Simulation summary

According to r2SCAN, monoclinic Cu2 Hg1 In2 S2 Se3 (Cm) has an average distance between S and its 4 nearest neighbours of 2.403 Å and an average distance between Se and its 4 nearest neighbours of 2.583 Å.